Computed values

- monoclinic Nb$_6$C$_5$ in C2/m, monoclinic, (131) surface: r2SCAN adsorption energy of whole NH3 in r2SCAN -1.01 eV
- FeCo6Al5 in Cmmm, (010) surface: r2SCAN adsorption energy of whole NH3 in r2SCAN -0.63 eV